First-principles data

Ir₄Th₃Ba [Pmmn]; PBE; volume of the unit cell: 400.0 Å³; number of formula units Z: 2
IrCr₃Zr₂ [Cmcm]; r²SCAN; cell volume (24 atoms): 391.9 Å³; volume per atom: 16.33 Å³
CuInF4 [R-3m]; PBEsol; cell volume (hexagonal axes, 18 atoms): 218.8 Å³
WNbTlO₆ [Imma]; r²SCAN; volume of the unit cell (Z = 4): 556.6 Å³; volume per atom: 15.46 Å³
AuCuF₅ [P1̄]; PBE; unit cell volume: 104.8 Å³; number of atoms in the cell: 7
V₃P [I4̄]; r²SCAN; cell volume V: 407.4 Å³; number of formula units Z: 8
TlBaLiSb₂ [I4̄m2]; LDA; conventional cell volume: 287.6 Å³; number of formula units Z: 2
CuAgCs₂F₆ [Fm3̄m]; HSE06; conventional cell volume (Z = 4): 686.8 Å³; volume per atom: 17.17 Å³